Formula; Symmetry; Case; Method; Remark; Result; expt.
cubic Ru3Sn7; #229; -; r2SCAN; -; "density 9.08 g/cc; decomposition energy ΔEd (compound minus competing phases) -53 meV/atom; crystal binding energy relative to isolated atoms 4.34 eV/atom; electronic DOS g(EF) 0.42 per eV per atom"; -
amorphous As–Te–Se (11 at.% As, 59 at.% Te and 30 at.% Se); -; -; r²SCAN+rVV10; a learned potential made the glass; density 5.24 g/cc; -
trigonal Ti2ReSe2Te4; #156; -; r²SCAN+rVV10; -; "density 6.812 g/cc; average nearest-neighbor distance 2.683 Å; a-axis lattice constant 3.616 Å; lattice constant c 20.46 Å; mean bond length between the Re site and its 6 nearest neighbours 2.693 Å"; -
trigonal CuAuInSb; #156; -; r2SCAN; -; "density 9.98 g/cc; crystal binding energy relative to isolated atoms 3.19 eV/atom; electronic DOS g(EF) 0.297 per eV per atom"; -
ZnGaPS; R3m; -; r2SCAN; -; "density 4.12 g/cc; decomposition energy ΔEd (compound minus competing phases) 25 meV/atom; crystal binding energy relative to isolated atoms 3.39 eV/atom"; -
tetragonal Mg2PdSi2; #127; -; r2SCAN; -; "density 4.191 g/cc; average nearest-neighbor distance 2.530 Å; a-axis lattice constant 6.293 Å; lattice constant c 4.226 Å; mean bond length between the Pd site and its 4 nearest neighbours 2.453 Å"; -
orthorhombic TaNb2Se5; #63; -; r²SCAN+rVV10; -; "density 7.45 g/cc; decomposition energy ΔEd (compound minus competing phases) -3 meV/atom; crystal binding energy relative to isolated atoms 5.44 eV/atom; electronic DOS g(EF) 0.40 per eV per atom"; -
trigonal Ba2Fe6O11; #150; -; r²SCAN+U; -; "density 4.43 g/cc; decomposition energy ΔEd (compound minus competing phases) 88 meV/atom"; -
Cd4Se3S; Pmn21; -; r²SCAN+rVV10; -; "density 5.42 g/cc; decomposition energy ΔEd (compound minus competing phases) 2 meV/atom; crystal binding energy relative to isolated atoms 2.80 eV/atom"; -
orthorhombic Pt5Rh2Al7; #65; -; r2SCAN; -; "density 11.58 g/cc; average nearest-neighbor distance 2.638 Å; a-axis lattice constant 4.043 Å; cell length b 28.32 Å; lattice constant c 3.433 Å; mean bond length between the Rh site and its 12 nearest neighbours 2.711 Å"; -
amorphous TiZnTaOx (Ti:Zn:Ta = 76:17:7); -; -; r²SCAN+rVV10; a learned potential made the glass; "density 4.590 g/cc; Young's modulus of elasticity 117.321 GPa; mean cation coordination number 5.553; average bond length 1.956 Å; formation energy -3.081 eV/atom"; -
amorphous Sb17As13Te70; -; -; r²SCAN+rVV10; a learned potential made the glass; density 5.74 g/cc; -
monoclinic Ta5Al3; #12; -; r2SCAN; -; density 12.1 g/cc; -
rhombohedral Sc4PdPt2; #166; -; r2SCAN; -; "density 8.21 g/cc; decomposition energy ΔEd (compound minus competing phases) 12 meV/atom; crystal binding energy relative to isolated atoms 5.60 eV/atom; electronic DOS g(EF) 0.51 per eV per atom"; -
orthorhombic Ag7CuCr8Hf8S32; #42; -; HSE06; -; "density 5.37 g/cc; decomposition energy ΔEd (compound minus competing phases) 9 meV/atom"; -
cubic TiNi2; #227; -0.8% uniaxial strain parallel to [001]; r2SCAN; -; "density 7.501 g/cc; average nearest-neighbor distance 2.475 Å; shortest center-to-vertex distance in the Ni coordination polyhedron 2.343 Å; largest Ni–ligand distance in the first coordination shell 2.356 Å; average Poisson strain 0.257 %"; -
BiSbTe2S; R3m; -; r²SCAN+rVV10; -; "density 6.63 g/cc; decomposition energy ΔEd (compound minus competing phases) 5 meV/atom; crystal binding energy relative to isolated atoms 2.95 eV/atom"; -
amorphous Nb66Ti21Ta13 oxide; -; -; r²SCAN+rVV10; a learned potential made the glass; "density 4.610 g/cc; Young's modulus of elasticity 78.511 GPa; mean cation coordination number 5.559; average bond length 1.948 Å; formation energy -2.944 eV/atom"; -
monoclinic C13H10CuN2O4; #4; -; r²SCAN+rVV10; -; density 1.87 g/cc; -
amorphous Al0.57Si0.36P0.07Ox; -; -; r²SCAN+rVV10; a learned potential made the glass; density 2.61 g/cc; -
trigonal BaLa4Ti4O15; #158; -; r2SCAN; -; "density 6.14 g/cc; decomposition energy ΔEd (compound minus competing phases) 11 meV/atom; crystal binding energy relative to isolated atoms 6.89 eV/atom"; -
tetragonal VMnIn2; #99; -; r2SCAN; -; "density 7.40 g/cc; decomposition energy ΔEd (compound minus competing phases) 137 meV/atom; crystal binding energy relative to isolated atoms 3.16 eV/atom; electronic DOS g(EF) 0.47 per eV per atom"; -
orthorhombic NbSe5; #63; -; rev-vdW-DF2; -; "density 5.44 g/cc; decomposition energy ΔEd (compound minus competing phases) 48 meV/atom; electronic DOS g(EF) 0.28 per eV per atom"; -
amorphous Ge–Sb–S (8 at.% Ge, 57 at.% Sb and 35 at.% S); -; -; r²SCAN+rVV10; a learned potential made the glass; "density 4.955 g/cc; Young's modulus of elasticity 27.942 GPa; average CN 2.793; average bond length 2.648 Å; formation energy -0.056 eV/atom"; -
hexagonal Hf2Zr3In3; #193; -; r2SCAN; -; "density 8.90 g/cc; decomposition energy ΔEd (compound minus competing phases) 39 meV/atom; crystal binding energy relative to isolated atoms 4.92 eV/atom; electronic DOS g(EF) 0.66 per eV per atom"; -
Ba2HfIrO6; R-3m; -; r2SCAN; -; density 8.51 g/cc; -
HfMo2; P63/mmc; -; r²SCAN+rVV10; -; "density 11.51 g/cc; decomposition energy ΔEd (compound minus competing phases) 26 meV/atom; crystal binding energy relative to isolated atoms 6.37 eV/atom; electronic DOS g(EF) 0.51 per eV per atom"; HfMo2 (phase not stated): density = 11.5 g/cm³ (approximate)
orthorhombic Pt2SiS2; #60; -; r2SCAN; -; "density 9.37 g/cc; decomposition energy ΔEd (compound minus competing phases) 248 meV/atom; crystal binding energy relative to isolated atoms 4.86 eV/atom"; -
amorphous Si-Mg-Zr-Y-O-N (cation ratio Si:Mg:Zr:Y = 59:28:8:5, N/(N+O) = 0.15); -; -; r²SCAN+rVV10; a learned potential made the glass; density 3.12 g/cc; -
monoclinic Sr3LaBi3; #5; -; r²SCAN+rVV10; -; "density 6.73 g/cc; decomposition energy ΔEd (compound minus competing phases) -31 meV/atom; crystal binding energy relative to isolated atoms 3.72 eV/atom"; -
hexagonal LaNbGe3; #194; -; r²SCAN+rVV10; -; "density 7.25 g/cc; decomposition energy ΔEd (compound minus competing phases) -26 meV/atom; crystal binding energy relative to isolated atoms 5.33 eV/atom; electronic DOS g(EF) 0.51 per eV per atom"; -
NaGa4PbSb3; P-43m; -; r²SCAN+rVV10; -; "density 5.81 g/cc; decomposition energy ΔEd (compound minus competing phases) 111 meV/atom; crystal binding energy relative to isolated atoms 2.87 eV/atom; electronic DOS g(EF) 0.01 per eV per atom"; -